First-principles data

- Ra2La2NiW2O12 (space group #166): r2SCAN+U shifted to the HSE06 gap threshold energy for direct absorption of 1 per micrometer 4.26 eV, calculated excess of the optical onset over the energy gap 0.16 eV, threshold energy for direct absorption of 10 per micrometer 5.01 eV, α_direct at λ = 589 nm 0.00 per μm, ideal solar cell efficiency η (thickness L = 0.5 μm, direct absorption) 0.0 %
- Rb2Ni(CO3)2 (space group #166): r2SCAN+U shifted to the HSE06 gap threshold energy for direct absorption of 1 per micrometer 5.06 eV, calculated excess of the optical onset over the energy gap 0.50 eV, threshold energy for direct absorption of 10 per micrometer 6.00 eV, α_direct at λ = 589 nm 0.00 per μm, ideal solar cell efficiency η (thickness L = 0.5 μm, direct absorption) 0.0 %